DFT results

With r²SCAN, we obtain for monoclinic Ba2CuZnSb2F14 (space group C2/c, monoclinic) an abs(m_spin) on Cu (SOC) of 0.76 Bohr magnetons and a net spin magnetic moment including spin–orbit interaction of 1.00 μB per formula unit.